Calculated properties

crystal & symmetry & theory & mean altermagnetic splitting in HSE06 [eV] \\
\hline
InMn$_{3}$Cs$_{3}$AsF$_{9}$ & P$\bar{4}$2$_{1}$m, tetragonal & DFT-HSE06 & 0.143 \\